demicheleite-(I) (BiSI) (space group Pnma), temperature: 900, bands: hse06, carriers: electrons, doping: 19
functional: perturbation theory (r²SCAN)
ε_inf specified in the AMSET settings: 7.9